AuSn(10-11) deposited on cubic GeTe(100) / r²SCAN+rVV10 / smallest cross-interface atomic separation 2.56 Å